nickel in Im3̄m / DFT-PBEsol / cell volume V (2 atoms): 20.90 Å³
HgCdSTe in R3m / CHGNet 0.3.0 (machine-learned potential) / volume of the unit cell (hexagonal axes): 372.5 Å³ / number of atoms in the cell: 12
skutterudite LaOs₄Sb₁₂ / LAK / unit cell volume: 859.9 Å³ / number of atoms in the cell: 34 / volume per atom: 25.29 Å³
MoSe2 in Pa-3 / DFT-PBEsol / cell volume: 237.0 Å³ / number of atoms in the cell: 12